Task: estimate the DFT-PBEsol result for SnGe12Si3 (space group No. 156).
Answer: unit-cell volume 366.0 Å³ and number of formula units Z 1

Q: What does HISS give for CoMo4P (space group No. 97)?
A: The unit-cell volume is 161.1 Å³ and the number of formula units Z is 2.

Task: estimate the PET-OMat-S (machine-learned potential) result for PbSiO3 (space group Pm-3m).
Answer: unit-cell volume (5 atoms) 52.56 Å³

Task: estimate the DFT-PBEsol result for Cu2FeSnS4 (space group Fmm2).
Answer: unit-cell volume (32 atoms) 608.7 Å³

Task: estimate the DFT-r2SCAN result for CoSnAl2 (space group Cmcm).
Answer: unit-cell volume (Z = 4) 254.0 Å³

Task: estimate the r2SCAN+D4 result for (POBr3)(P4O9) (space group Cm).
Answer: unit-cell volume 662.4 Å³, number of atoms in the cell 36 and volume per atom 18.40 Å³

Task: estimate the DFT-PBE result for Rh2TaB2 (space group No. 144).
Answer: unit-cell volume 171.3 Å³ and number of atoms in the cell 15

Task: estimate the DFT-PBEsol result for Nb3LiNa2O6 (space group No. 8).
Answer: unit-cell volume 253.0 Å³, number of atoms in the cell 24 and volume per atom 10.54 Å³

Task: estimate the DFT-PBEsol result for CoPt4Ni (space group P4/mmm).
Answer: unit-cell volume 81.76 Å³, number of formula units Z 1 and volume per atom 13.63 Å³

Q: What does DFT-PBEsol give for GaVO4 (space group I-4)?
A: The unit-cell volume is 244.9 Å³ and the number of atoms in the cell is 12.

Task: estimate the DFT-PBEsol result for EuF3 (space group Pnma).
Answer: unit-cell volume 201.0 Å³ and number of formula units Z 4

Q: What does DFT (LDA) give for In2Hf2C (space group No. 166)?
A: The unit-cell volume (hexagonal axes) is 277.7 Å³ and the number of atoms in the cell is 15.

Q: What does DFT-r2SCAN give for Ca2CN2H2 (space group No. 164)?
A: The unit-cell volume (Z = 1) is 97.94 Å³ and the volume per atom is 13.99 Å³.

Task: estimate the PET-MAD-S 1.6 (machine-learned potential) result for ordered Ba0.5Sr0.5Ga4 (space group No. 12).
Answer: unit-cell volume (20 atoms) 431.1 Å³

Q: What does DFT-r2SCAN give for SnCo5Sc12 (space group No. 71)?
A: The unit-cell volume (36 atoms) is 700.9 Å³.

Q: What does DFT-r2SCAN give for HfTi2ZnB4 (space group Pmmm)?
A: The unit-cell volume (Z = 1) is 85.60 Å³ and the volume per atom is 10.70 Å³.